At the r2SCAN with the coupling to phonons level, CsLaNi4P4 (space group P4/nmm) shows an electronic heat capacity coefficient γel (r2SCAN functional) of 24.06 mJ/(mol K²).